Calculated properties

Compound & Space group & Case & Functional & Result \\
\hline
intermetallic Zr6Co2Ru & Immm, No. 71 & - & r²SCAN & NN Co–Co separation 2.41 Å; nearest-neighbour Zr–Co distance 2.45 Å; nearest-neighbour Zr–Ru distance 2.70 Å \\
L12 AuCu3 & - & strained +2.4% in shear between [001] and [110] & optB86b-vdW & near-Fermi-level density of states (DOS, window half-width ≈ 0.2 eV) 0.293 states/eV per atom; Fermi velocity averaged over the Fermi surface 8.657 10⁵ m/s \\